trigonal SrMn2F6 [P-31m] by r²SCAN => unit cell volume (Z = 1) 136.7 Å³
Ga4B2N3Sb3 [Cm] by GGA-PBEsol => unit cell volume 392.6 Å³, number of formula units Z 2, volume per atom 16.36 Å³
orthorhombic Cd2Hg3S4Se [Imm2] by GGA-PBEsol => unit cell volume 517.3 Å³, number of formula units Z 2, volume per atom 25.87 Å³
tetragonal NaNbO3 [P4mm] by LDA => unit cell volume 60.36 Å³, number of atoms in the cell 5